First-principles data

According to DFT-PBE, a sheet of Sc6Se3Te4S2 (remark: doubtful: it includes the strain energy of another functional's geometry) has an alloy formation energy referenced to the corresponding Sc2SeTe2 and Sc2SeS2 sheets of 29.76 meV per atom.